* CeCu2Pb2 [I4/mmm, No. 139]: MACE-MPA-0 (machine-learned potential) unit cell volume (10 atoms) 233.1 Å³